First-principles data

When CaMg2P2 (P-3m1, #164) is calculated with HSE, the volume of the conventional unit cell is 107.7 Å³, the number of atoms in the cell is 5 and the volume per atom is 21.54 Å³.
We ran HSE on ScYAsBi (R3m, #160) and found that its volume of the conventional unit cell (hexagonal axes, Z = 3) is 306.8 Å³.